Computed values

- AuIrS$_{2}$ in P6$_{3}$/mmc, No. 194: HSE06 hybrid DFT ε$_{inf}$ 9.22, real part of the refractive index 3.04, birefringence Δn 0.067, reflectance R (hν < E$_{g}$) 0.255, electronic polarisability 13.4 Å³ per formula unit
- KFeMo2O8 in C2/c: HSE06 hybrid DFT ε$_{inf}$ 3.32, real part of the refractive index 1.82, birefringence Δn 0.115, reflectance R (hν < E$_{g}$) 0.085, electronic polarisability 20.7 Å³ per formula unit